First-principles data

Compound  Symmetry  System  Method  Remark  Result
filled skutterudite CeFe4P12  -  -  r2SCAN with spin–orbit coupling  The undoped crystal's own electrons and holes change the coefficient by 10 μV/K or more up to 10¹⁹ per cm³ at 600 K and up to 10²⁰ at 900 K, and the second set's often at heavier doping and lower temperature too. Those values hang on the gap, and on giving electrons and holes the same relaxation time. r2SCAN usually makes a gap too narrow  undoped Seebeck coefficient (300 K) 781 μV/K; undoped Seebeck coefficient (600 K) 427 μV/K; undoped Seebeck coefficient (900 K) 310 μV/K
a-SiBPOx (Si:B:P = 58:32:10)  -  -  r2SCAN+rVV10  a learned potential made the glass; the cells have voids  harmonic heat capacity (100 K) 0.285 J/(g K); harmonic heat capacity (150 K) 0.434 J/(g K); harmonic heat capacity (200 K) 0.562 J/(g K); harmonic heat capacity (250 K) 0.673 J/(g K); harmonic heat capacity (300 K) 0.768 J/(g K); harmonic heat capacity (400 K) 0.918 J/(g K)
Ag2HgSnS3Se  Cm, #8  +2% axial strain in the [010] direction  PBEsol  -  volume 24.8 Å³ per atom
W4CuGa  I422, #97  -  r²SCAN  doubtful  mean distance to the nearest neighbour 2.542 Å
Sr2Pb2CuFeO6  Pnc2, #30  -  r2SCAN+U  -  net moment 0.00 μB per atom
Ga6N5Sb  Pm, #6  -  rMS-RPBEl  -  density of states within about 0.4 eV of the Fermi level 0.113 states/eV per atom
CdBe4Te5  I-4, #82  -  r2SCAN+rVV10  -  calculated band gap 2.47 eV
L10 NiPt  P4/mmm  -  r²SCAN  -  density 16.06 g/cm³; energy above competing phases -14 meV/atom; cohesive energy 5.30 eV/atom; states at Fermi level 1.01 per eV per atom
Y5Pd4Si6  Immm, #71  -  r²SCAN  -  electrons per atom (filled shells, Y 4d) 2.1; band centre from the Fermi level (filled shells, Y 4d) -2.61 eV; electrons per atom (filled shells, Pd 4d) 9.2; band centre from the Fermi level (filled shells, Pd 4d) -3.74 eV; electrons per atom (filled shells, Si 3p) 3.0; band centre from the Fermi level (filled shells, Si 3p) -3.10 eV
CaRhNiSi2  I-4m2  -  HSE06  -  density of states within about 0.2 eV of the Fermi level 0.429 states/eV per atom
CaNi2AgZn2  P-3m1, #164  -  LDA  -  lowest optical phonon at the zone centre (negative if imaginary) 88.91 cm⁻¹
Hf3CoIn  P2_1/m, #11  -  r²SCAN  -  unscreened plasma energy of free electrons 3.00 eV; least unscreened plasma energy over polarisations 1.79 eV; lowest plasmon 15.73 eV; sunlight absorbed by an opaque piece 44 %; daylight through a 10 nm film 22 %; width of hyperbolic range 0.00 eV